CoPtGeSi (Pmn2$_{1}$, No. 31) by DFT (PBEsol) => unit cell volume (Z = 2) 111.1 Å³, volume per atom 13.88 Å³
VNi$_{4}$Cu$_{2}$Pb (I-4m2, No. 119) by DFT (r2SCAN) => unit cell volume 436.2 Å³, number of atoms in the cell 32
Mg$_{3}$ZnO$_{4}$ (Pm-3m, No. 221) by optB88-vdW => volume of the unit cell 78.06 Å³, number of formula units Z 1
HfSnO$_{4}$ (I4$_{1}$/a, No. 88) by DFT (PBEsol) => cell volume 270.1 Å³, number of atoms in the cell 24
Ta$_{2}$Ag$_{2}$C (R-3m, No. 166) by BEEF-vdW => volume of the conventional unit cell (hexagonal axes) 239.5 Å³, number of atoms in the cell 15
K$_{2}$RuI$_{6}$ (Fm-3m, No. 225) by DFT (r2SCAN) => cell volume (Z = 4) 1410 Å³, volume per atom 39.16 Å³
Au$_{3}$VSe$_{4}$ (P-43m, No. 215) by r2SCAN+rVV10 => cell volume V 210.8 Å³, number of formula units Z 1, volume per atom 26.35 Å³
Al2SbBr (P-6m2) by DFT (LDA) => volume of the conventional unit cell (8 atoms) 218.2 Å³, volume per atom 27.27 Å³
Sn3SiO8 (C2/m) by rigid-ion Morse (force field) => unit-cell volume 263.7 Å³, number of formula units Z 2
Nb6RuSn (Pm-3) by OFR2 => cell volume V 139.7 Å³, number of formula units Z 1
Cd$_{2}$HgZnS$_{4}$ (Pm, No. 6) by Stillinger-Weber (force field) => volume of the conventional unit cell 188.7 Å³, number of atoms in the cell 8, volume per atom 23.58 Å³
Ca$_{4}$MgPb$_{3}$ (Im-3m, No. 229) by DFT (r2SCAN) => unit cell volume (16 atoms) 478.7 Å³, volume per atom 29.92 Å³
YAl$_{4}$BN$_{6}$ (P3m1, No. 156) by DFT (PBE) => volume of the unit cell (Z = 1) 132.4 Å³
Sr$_{3}$Bi$_{2}$S$_{5}$F$_{2}$ (Imm2, No. 44) by hybrid DFT (HSE06) => unit cell volume 572.9 Å³, number of formula units Z 2
TaSi (I4$_{1}$/amd, No. 141) by DFT (PBEsol) => cell volume (8 atoms) 121.5 Å³
LiNdO$_{2}$ (Pmmn, No. 59) by DFT (r2SCAN) => volume of the unit cell (Z = 2) 99.92 Å³